Simulation summary

Formula & Theory & Remark & Result \\
\hline
film of Pt2Si3(10-10) (P6_3/mmc) on InP(110) (F-43m) & r2SCAN+rVV10 & this method failed a lab check: work of separation & W_sep 1.31 J m-2 \\
film of CaO(100) (Fm-3m) on YPtSb(100) (F-43m) & r2SCAN+rVV10 & - & W_sep 0.693 J m-2; shortest interatomic distance across the interface 2.21 angstrom; interface dipole potential step ΔV -1.39 eV \\